First-principles data

## ZnMnSiO<sub>5</sub> (P-1, triclinic)
r2SCAN+U shifted to the HSE06 gap results
onset of direct absorption at 1 per μm: 3.38 eV
calculated onset above band gap: 0.21 eV
onset of direct absorption at 10 per μm: 3.52 eV
direct absorption at 589 nm: 0.00 per μm
efficiency of an ideal solar cell 0.5 μm thick by direct absorption: 1.7 %

## monoclinic ZrO<sub>2</sub>, Y dopant on a Zr site paired with a Sc dopant on a Zr site
DFT-r2SCAN results
binding energy (positive if they attract) (Sc_Zr(-1) + Y_Zr(-1) → Sc_Zr–Y_Zr(-2)): -0.13 eV

## Na<sub>2</sub>MnSnS<sub>4</sub> (I-4, tetragonal)
DFT-PBEsol results
formation energy: -0.75 eV per atom

## C<sub>15</sub>H<sub>16</sub>Cl<sub>4</sub>S<sub>2</sub>Sn (C2/c, monoclinic)
r2SCAN+rVV10 results
energy above hull: 102 meV/atom
cohesive energy: 4.62 eV/atom
density: 1.87 g/cm³
formation energy with spin-orbit coupling: -0.198 eV/atom

## LiNbO3-type ZnGeO3 (R3c)
DFT-r2SCAN results
highest mode slope: 5.8 cm-1/GPa
highest mode Gruneisen parameter: 1.73
least Gruneisen parameter of modes from 50 cm-1: 0.2
bulk modulus: 223 GPa

## AgBiIn4S8 (R3m)
DFT-r2SCAN results
remark: signs depend on the cell's orientation
piezoelectric strain coefficient (d15): -4.5 pC/N
piezoelectric strain coefficient (d22): 1.5 pC/N
piezoelectric strain coefficient (d31): -0.9 pC/N
piezoelectric strain coefficient (d33): 1.1 pC/N

## CsBiGeS<sub>4</sub> (P2<sub>1</sub>/c, monoclinic)
PBE0 results
calculated band gap: 3.64 eV
observed: CsBiGeS4 (monoclinic): band gap 2.28 eV

## HfTi<sub>3</sub>Si<sub>2</sub>C<sub>6</sub> (P3m1, trigonal)
OFR2 results
remark: doubtful: it includes the strain energy of another functional's geometry
formation energy: -0.24 eV per atom

## dolomite-type BaTi(BO<sub>3</sub>)<sub>2</sub> (R-3, rhombohedral), Nb dopant on a Ti site
r2SCAN with HSE06 band edges results
remark: further charges may be stable; The perfect crystal gains by a distortion that a defect or a carrier set off in another calculation, so it is probably unstable at 0 K, and these numbers are for the undistorted form
unpaired electrons (charge +1): 0.00
unpaired electrons (charge 0): 1

## Gd<sub>2</sub>Te<sub>3</sub> (Pnma, orthorhombic)
r2SCAN+rVV10 results
mean Bader charge (Gd): 1.72 e
mean Bader charge (Te): -1.15 e

## Ag2AuGa2 (C2/c)
DFT-r2SCAN results
nearest neighbours (Au–Ga): 2.58 Å
nearest neighbours (Ag–Ga): 2.63 Å

## Na<sub>3</sub>Y<sub>2</sub>(BO<sub>3</sub>)<sub>3</sub> (Amm2, orthorhombic)
r2SCAN shifted to the HSE06 gap results
refractive index at long wavelengths: 1.71
electronic permittivity: 2.91
refractive index at 589 nm: 1.72
birefringence at long wavelengths: 0.019
birefringence at 589 nm: 0.020
Abbe number: 56

## Ba<sub>3</sub>Mg<sub>4</sub>In<sub>4</sub> (Immm, orthorhombic)
DFT-r2SCAN results
magnetic moment: 0.00 μB per atom

## Gd<sub>2</sub>SiO<sub>5</sub> (C2/c, monoclinic)
DFT-r2SCAN results
magnetic moment: 0.00 μB per atom

## Ba<sub>6</sub>ZnGa<sub>3</sub> (P2<sub>1</sub>/m, monoclinic)
DFT-r2SCAN results
plasma frequency: 1.41 eV
rms Fermi velocity: 2.08 ×10⁵ m/s
resistivity times mean free path: 56.0 ×10⁻¹⁶ Ω m²
lowest plasma frequency: 1.13 eV
highest plasma frequency: 1.57 eV
resistivity times mean free path along best axis: 47.3 ×10⁻¹⁶ Ω m²

## MnIrGa<sub>2</sub> (I4/mmm, tetragonal), (114) slab
DFT-r2SCAN results
work function: 4.22 eV